Q: What does HSE06+BSE give for TlPF4 in No. 5?
A: The binding energy of the lowest direct exciton is 1.190 eV, the energy of the lowest bright exciton is 4.122 eV and the refractive index at 589 nm with excitons is 1.838.

Task: estimate the HSE06+BSE result for C6H2F4O2 in No. 14 (at 3 GPa).
Answer: binding energy of the lowest direct exciton 1.224 eV and refractive index at 589 nm with excitons 1.798

Q: What does HSE06+BSE give for La2MoO6 in No. 121 (at 12 GPa) (remark: doubtful)?
A: The binding energy of the lowest direct exciton is 1.056 eV.

Task: estimate the HSE06+BSE result for GeO2 in Ama2.
Answer: binding energy of the lowest direct exciton 1.091 eV and refractive index at 589 nm with excitons 1.705
Experimentally, GeO2 (quartz, P3121) has a refractive index of 1.735.

Q: What does HSE06+BSE give for C7H5NO5 in No. 2 (+1.5% biaxial strain in the (001) plane)?
A: The binding energy of the lowest direct exciton is 2.900 eV and the energy of the lowest bright exciton is 2.518 eV.

Task: estimate the HSE06+BSE result for ScInSi2O7 in No. 74 (-1% biaxial strain in the (001) plane).
Answer: binding energy of the lowest direct exciton 0.579 eV and refractive index at 589 nm with excitons 2.038

Q: What does HSE06+BSE give for YZrTaO6 in No. 102 (on the lattice of ScZrTaO6)?
A: The binding energy of the lowest direct exciton is 0.535 eV and the refractive index at 589 nm with excitons is 2.220.

Task: estimate the HSE06+BSE result for RbKO in No. 216.
Answer: binding energy of the lowest direct exciton 0.702 eV, energy of the lowest bright exciton 2.772 eV and refractive index at 589 nm with excitons 2.136